{"compound": "GeSi2As3", "space_group": "C2/m", "system": "p-type conduction", "method": "HSE06 + SOC", "highest power factor normalised by the relaxation time at 300 K [×10¹⁰ W/(m K² s)]": 10, "highest power factor normalised by the relaxation time at 600 K [×10¹⁰ W/(m K² s)]": 18, "highest power factor normalised by the relaxation time at 900 K [×10¹⁰ W/(m K² s)]": 24}
{"compound": "ordered AgSn0.5Si0.5S2", "space_group": "Pmn21", "system": "p-type conduction", "method": "HSE06 + SOC", "highest power factor normalised by the relaxation time at 300 K [×10¹⁰ W/(m K² s)]": 23, "highest power factor normalised by the relaxation time at 600 K [×10¹⁰ W/(m K² s)]": 46, "highest power factor normalised by the relaxation time at 900 K [×10¹⁰ W/(m K² s)]": 64}
{"compound": "Na3AlP2", "space_group": "Ibam", "system": "p-type conduction", "method": "r2SCAN + SOC", "highest power factor normalised by the relaxation time at 300 K [×10¹⁰ W/(m K² s)]": 22, "highest power factor normalised by the relaxation time at 600 K [×10¹⁰ W/(m K² s)]": 48, "highest power factor normalised by the relaxation time at 900 K [×10¹⁰ W/(m K² s)]": 58}
{"compound": "PtSnS", "space_group": "Pca21", "system": "electrons", "method": "r2SCAN + SOC", "remark": "The undoped crystal's own electrons and holes change the coefficient by 10 μV/K or more up to 10¹⁹ per cm³ at 900 K, and the second set's often at heavier doping and lower temperature too. Those values hang on the gap, and on giving electrons and holes the same relaxation time. r2SCAN usually makes a gap too narrow. HSE06 gives these bands a gap of 1.03 eV", "maximum power factor per unit relaxation time (PF/τ) for Seebeck magnitudes ≥ 100 μV/K at 300 K [×10¹⁰ W/(m K² s)]": 9.6, "maximum power factor per unit relaxation time (PF/τ) for Seebeck magnitudes ≥ 100 μV/K at 600 K [×10¹⁰ W/(m K² s)]": 33}
{"compound": "Ga2TeSe4", "space_group": "I4/m", "system": "p-type conduction", "method": "r2SCAN + SOC", "maximum power factor per unit relaxation time (PF/τ) for Seebeck magnitudes ≥ 100 μV/K at 300 K [×10¹⁰ W/(m K² s)]": 9.5}
{"compound": "ordered Ge0.3125Si0.6875", "space_group": "P1", "system": "p-type conduction", "method": "r2SCAN + SOC", "remark": "The undoped crystal's own electrons and holes change the coefficient by 10 μV/K or more up to 10¹⁹ per cm³ at 900 K, and the second set's often at heavier doping and lower temperature too. Those values hang on the gap, and on giving electrons and holes the same relaxation time. r2SCAN usually makes a gap too narrow. HSE06 gives these bands a gap of 1.03 eV", "maximum power factor per unit relaxation time (PF/τ) for Seebeck magnitudes ≥ 100 μV/K at 300 K [×10¹⁰ W/(m K² s)]": 12}
{"compound": "C9H6O7Sr", "space_group": "P-1", "system": "conduction electrons", "method": "r2SCAN + SOC", "remark": "The electrons are so heavy that they may hop rather than move in bands, which the calculation assumes", "highest power factor normalised by the relaxation time at 300 K [×10¹⁰ W/(m K² s)]": 2.4, "highest power factor normalised by the relaxation time at 600 K [×10¹⁰ W/(m K² s)]": 1.7, "highest power factor normalised by the relaxation time at 900 K [×10¹⁰ W/(m K² s)]": 1.3}
{"compound": "SrIr2P2", "space_group": "P3221", "system": "conduction electrons", "method": "r2SCAN + SOC", "remark": "The undoped crystal's own electrons and holes change the coefficient by 10 μV/K or more up to 10¹⁸ per cm³ at 300 K, up to 10²⁰ at 600 K and up to 10²⁰ at 900 K, and the second set's often at heavier doping and lower temperature too. Those values hang on the gap, and on giving electrons and holes the same relaxation time. r2SCAN usually makes a gap too narrow. HSE06 gives these bands a gap of 0.51 eV", "maximum power factor per unit relaxation time (PF/τ) for Seebeck magnitudes ≥ 100 μV/K at 300 K [×10¹⁰ W/(m K² s)]": 18}
{"compound": "SrLaAuTe2Se", "space_group": "Cmcm", "system": "p-type conduction", "method": "HSE06 + SOC", "highest power factor normalised by the relaxation time at 300 K [×10¹⁰ W/(m K² s)]": 4.8, "highest power factor normalised by the relaxation time at 600 K [×10¹⁰ W/(m K² s)]": 14, "highest power factor normalised by the relaxation time at 900 K [×10¹⁰ W/(m K² s)]": 23}
{"compound": "barium yttrium niobate", "space_group": "I4/m", "system": "conduction electrons", "method": "r2SCAN + SOC", "highest power factor normalised by the relaxation time at 300 K [×10¹⁰ W/(m K² s)]": 33, "highest power factor normalised by the relaxation time at 600 K [×10¹⁰ W/(m K² s)]": 68, "highest power factor normalised by the relaxation time at 900 K [×10¹⁰ W/(m K² s)]": 97}
{"compound": "Ba2Mg2P3", "space_group": "C2/m", "system": "conduction electrons", "method": "r2SCAN + SOC", "remark": "The undoped crystal's own electrons and holes change the coefficient by 10 μV/K or more up to 10¹⁸ per cm³ at 600 K and up to 10¹⁹ at 900 K, and the second set's often at heavier doping and lower temperature too. Those values hang on the gap, and on giving electrons and holes the same relaxation time. r2SCAN usually makes a gap too narrow. HSE06 gives these bands a gap of 0.94 eV", "highest power factor normalised by the relaxation time at 300 K [×10¹⁰ W/(m K² s)]": 8.6, "highest power factor normalised by the relaxation time at 600 K [×10¹⁰ W/(m K² s)]": 16, "highest power factor normalised by the relaxation time at 900 K [×10¹⁰ W/(m K² s)]": 22}
{"compound": "ordered InAs0.5P0.5", "space_group": "I-42d", "system": "p-type conduction", "method": "r2SCAN + SOC", "remark": "The undoped crystal's own electrons and holes change the coefficient by 10 μV/K or more up to 10¹⁸ per cm³ at 600 K and up to 10¹⁹ at 900 K, and the second set's often at heavier doping and lower temperature too. Those values hang on the gap, and on giving electrons and holes the same relaxation time. r2SCAN usually makes a gap too narrow. HSE06 gives these bands a gap of 0.88 eV", "maximum power factor per unit relaxation time (PF/τ) for Seebeck magnitudes ≥ 100 μV/K at 300 K [×10¹⁰ W/(m K² s)]": 7.9, "maximum power factor per unit relaxation time (PF/τ) for Seebeck magnitudes ≥ 100 μV/K at 600 K [×10¹⁰ W/(m K² s)]": 35}
{"compound": "cubic double perovskite barium yttrium tantalate", "system": "p-type conduction", "method": "r2SCAN + SOC", "highest power factor normalised by the relaxation time at 300 K [×10¹⁰ W/(m K² s)]": 35, "highest power factor normalised by the relaxation time at 600 K [×10¹⁰ W/(m K² s)]": 61, "highest power factor normalised by the relaxation time at 900 K [×10¹⁰ W/(m K² s)]": 74}
{"compound": "SrCu2GeS4", "space_group": "P3221", "system": "p-type conduction", "method": "r2SCAN + SOC", "highest power factor normalised by the relaxation time at 300 K [×10¹⁰ W/(m K² s)]": 4.7, "highest power factor normalised by the relaxation time at 600 K [×10¹⁰ W/(m K² s)]": 10, "highest power factor normalised by the relaxation time at 900 K [×10¹⁰ W/(m K² s)]": 15}
{"compound": "Ca3Al2As4", "space_group": "C2/c", "system": "electrons", "method": "r2SCAN + SOC", "maximum power factor per unit relaxation time (PF/τ) for Seebeck magnitudes ≥ 100 μV/K at 300 K [×10¹⁰ W/(m K² s)]": 6.9}
{"compound": "KAgSe", "space_group": "P4/nmm", "system": "electrons", "method": "r2SCAN + SOC", "remark": "The undoped crystal's own electrons and holes change the coefficient by 10 μV/K or more up to 10¹⁸ per cm³ at 900 K, and the second set's often at heavier doping and lower temperature too. Those values hang on the gap, and on giving electrons and holes the same relaxation time. r2SCAN usually makes a gap too narrow. HSE06 gives these bands a gap of 1.34 eV", "highest power factor normalised by the relaxation time at 300 K [×10¹⁰ W/(m K² s)]": 1.7, "highest power factor normalised by the relaxation time at 600 K [×10¹⁰ W/(m K² s)]": 4.8, "highest power factor normalised by the relaxation time at 900 K [×10¹⁰ W/(m K² s)]": 8.7}
{"compound": "sodium cuprate(III)", "space_group": "C2/m", "system": "conduction electrons", "method": "HSE06 + SOC", "highest power factor normalised by the relaxation time at 300 K [×10¹⁰ W/(m K² s)]": 14, "highest power factor normalised by the relaxation time at 600 K [×10¹⁰ W/(m K² s)]": 44, "highest power factor normalised by the relaxation time at 900 K [×10¹⁰ W/(m K² s)]": 74}
{"compound": "Sr2ZrGeO6", "space_group": "Fm-3m", "system": "conduction electrons", "method": "HSE06 + SOC", "highest power factor normalised by the relaxation time at 300 K [×10¹⁰ W/(m K² s)]": 12, "highest power factor normalised by the relaxation time at 600 K [×10¹⁰ W/(m K² s)]": 35, "highest power factor normalised by the relaxation time at 900 K [×10¹⁰ W/(m K² s)]": 61}
{"compound": "strontium tetraborate", "space_group": "Pmn21", "system": "conduction electrons", "method": "r2SCAN + SOC", "highest power factor normalised by the relaxation time at 600 K [×10¹⁰ W/(m K² s)]": 13, "highest power factor normalised by the relaxation time at 900 K [×10¹⁰ W/(m K² s)]": 23}
{"compound": "YMgTl", "space_group": "P-62m", "system": "conduction electrons", "method": "r2SCAN + SOC", "remark": "The undoped crystal's own electrons and holes change the coefficient by 10 μV/K or more up to 10²⁰ per cm³ at 300 K, up to 10²¹ at 600 K and up to 10²¹ at 900 K, and the second set's often at heavier doping and lower temperature too. Those values hang on the overlap, and on giving electrons and holes the same relaxation time. r2SCAN can close a real gap. HSE06 gives these bands no gap", "highest power factor normalised by the relaxation time at 300 K [×10¹⁰ W/(m K² s)]": 7.4, "highest power factor normalised by the relaxation time at 600 K [×10¹⁰ W/(m K² s)]": 21, "highest power factor normalised by the relaxation time at 900 K [×10¹⁰ W/(m K² s)]": 25}
{"compound": "Ba6Ge2NF", "space_group": "P21/c", "system": "holes", "method": "r2SCAN + SOC", "remark": "The undoped crystal's own electrons and holes change the coefficient by 10 μV/K or more up to 10¹⁸ per cm³ at 600 K and up to 10¹⁹ at 900 K, and the second set's often at heavier doping and lower temperature too. Those values hang on the gap, and on giving electrons and holes the same relaxation time. r2SCAN usually makes a gap too narrow. HSE06 gives these bands a gap of 0.78 eV", "highest power factor normalised by the relaxation time at 300 K [×10¹⁰ W/(m K² s)]": 18, "highest power factor normalised by the relaxation time at 600 K [×10¹⁰ W/(m K² s)]": 40, "highest power factor normalised by the relaxation time at 900 K [×10¹⁰ W/(m K² s)]": 52}
{"compound": "MgZn2N2", "space_group": "P-3m1", "system": "conduction electrons", "method": "r2SCAN + SOC", "remark": "The undoped crystal's own electrons and holes change the coefficient by 10 μV/K or more up to 10¹⁸ per cm³ at 900 K, and the second set's often at heavier doping and lower temperature too. Those values hang on the gap, and on giving electrons and holes the same relaxation time. r2SCAN usually makes a gap too narrow. HSE06 gives these bands a gap of 1.45 eV", "highest power factor normalised by the relaxation time at 300 K [×10¹⁰ W/(m K² s)]": 1.3, "highest power factor normalised by the relaxation time at 600 K [×10¹⁰ W/(m K² s)]": 3.5, "highest power factor normalised by the relaxation time at 900 K [×10¹⁰ W/(m K² s)]": 6.5}
{"compound": "AgPtF5", "space_group": "C2/c", "system": "electrons", "method": "r2SCAN + SOC", "remark": "The undoped crystal's own electrons and holes change the coefficient by 10 μV/K or more up to 10¹⁹ per cm³ at 600 K and up to 10²⁰ at 900 K, and the second set's often at heavier doping and lower temperature too. Those values hang on the gap, and on giving electrons and holes the same relaxation time. r2SCAN usually makes a gap too narrow. HSE06 gives these bands a gap of 1.82 eV", "highest power factor normalised by the relaxation time at 300 K [×10¹⁰ W/(m K² s)]": 22, "highest power factor normalised by the relaxation time at 600 K [×10¹⁰ W/(m K² s)]": 34, "highest power factor normalised by the relaxation time at 900 K [×10¹⁰ W/(m K² s)]": 42}
{"compound": "ordered Hg0.2Cd0.8O", "space_group": "C2/m", "system": "p-type conduction", "method": "r2SCAN + SOC", "remark": "The undoped crystal's own electrons and holes change the coefficient by 10 μV/K or more up to 10²¹ per cm³ at 300 K, up to 10²¹ at 600 K and up to 10²¹ at 900 K, and the second set's often at heavier doping and lower temperature too. Those values hang on the overlap, and on giving electrons and holes the same relaxation time. r2SCAN can close a real gap", "highest power factor normalised by the relaxation time at 300 K [×10¹⁰ W/(m K² s)]": 48, "highest power factor normalised by the relaxation time at 600 K [×10¹⁰ W/(m K² s)]": 61, "highest power factor normalised by the relaxation time at 900 K [×10¹⁰ W/(m K² s)]": 53}
{"compound": "magnesium metaniobate", "space_group": "P42/mnm", "system": "p-type conduction", "method": "r2SCAN + SOC", "highest power factor normalised by the relaxation time at 300 K [×10¹⁰ W/(m K² s)]": 5.9, "highest power factor normalised by the relaxation time at 600 K [×10¹⁰ W/(m K² s)]": 15, "highest power factor normalised by the relaxation time at 900 K [×10¹⁰ W/(m K² s)]": 26}
{"compound": "ABW-type RbAlSiO4", "system": "conduction electrons", "method": "r2SCAN + SOC", "highest power factor normalised by the relaxation time at 600 K [×10¹⁰ W/(m K² s)]": 7.9, "highest power factor normalised by the relaxation time at 900 K [×10¹⁰ W/(m K² s)]": 14}
{"compound": "SrAu2P4", "space_group": "Fddd", "system": "conduction electrons", "method": "HSE06 + SOC", "highest power factor normalised by the relaxation time at 300 K [×10¹⁰ W/(m K² s)]": 18, "highest power factor normalised by the relaxation time at 600 K [×10¹⁰ W/(m K² s)]": 38, "highest power factor normalised by the relaxation time at 900 K [×10¹⁰ W/(m K² s)]": 54}
{"compound": "Au3P11", "space_group": "Cm", "system": "holes", "method": "r2SCAN + SOC", "remark": "The undoped crystal's own electrons and holes change the coefficient by 10 μV/K or more up to 10¹⁸ per cm³ at 900 K, and the second set's often at heavier doping and lower temperature too. Those values hang on the gap, and on giving electrons and holes the same relaxation time. r2SCAN usually makes a gap too narrow. HSE06 gives these bands a gap of 1.06 eV", "highest power factor normalised by the relaxation time at 300 K [×10¹⁰ W/(m K² s)]": 3.0, "highest power factor normalised by the relaxation time at 600 K [×10¹⁰ W/(m K² s)]": 11, "highest power factor normalised by the relaxation time at 900 K [×10¹⁰ W/(m K² s)]": 22}
{"compound": "SrZn2WN4", "space_group": "I-42m", "system": "conduction electrons", "method": "r2SCAN + SOC", "highest power factor normalised by the relaxation time at 300 K [×10¹⁰ W/(m K² s)]": 5.7, "highest power factor normalised by the relaxation time at 600 K [×10¹⁰ W/(m K² s)]": 19, "highest power factor normalised by the relaxation time at 900 K [×10¹⁰ W/(m K² s)]": 36}
{"compound": "Li2UMo2O10", "space_group": "P-1", "system": "conduction electrons", "method": "r2SCAN + SOC", "remark": "The electrons are so heavy that they may hop rather than move in bands, which the calculation assumes", "highest power factor normalised by the relaxation time at 300 K [×10¹⁰ W/(m K² s)]": 1.1, "highest power factor normalised by the relaxation time at 600 K [×10¹⁰ W/(m K² s)]": 0.81, "highest power factor normalised by the relaxation time at 900 K [×10¹⁰ W/(m K² s)]": 0.78}
{"compound": "ε-indium(II) selenide", "system": "conduction electrons", "method": "HSE06 + SOC", "maximum power factor per unit relaxation time (PF/τ) for Seebeck magnitudes ≥ 100 μV/K at 900 K [×10¹⁰ W/(m K² s)]": 6.9}
{"compound": "Sr2AuN", "space_group": "Cmcm", "system": "conduction electrons", "method": "r2SCAN + SOC", "remark": "The undoped crystal's own electrons and holes change the coefficient by 10 μV/K or more up to 10²⁰ per cm³ at 300 K, up to 10²⁰ at 600 K and up to 10²⁰ at 900 K, and the second set's often at heavier doping and lower temperature too. Those values hang on the gap, and on giving electrons and holes the same relaxation time. r2SCAN can close a real gap", "highest power factor normalised by the relaxation time at 300 K [×10¹⁰ W/(m K² s)]": 21, "highest power factor normalised by the relaxation time at 600 K [×10¹⁰ W/(m K² s)]": 21, "highest power factor normalised by the relaxation time at 900 K [×10¹⁰ W/(m K² s)]": 21}